PBEsol+DMFT gives Hf2ZrTiN4 [P-6m2] a Sommerfeld coefficient γ of 5.464 mJ/(mol K²).